Li3Pb (Fm-3m) by r2SCAN => DOS at EF 0.31 per eV per atom
Sr2Mg2Zn15 (R-3m) by r2SCAN => reflectance at a wavelength of 450 nm 74 %, reflectance at a wavelength of 550 nm 74 %, reflectance at a wavelength of 633 nm 73 %, reflectance at a wavelength of 650 nm 72 %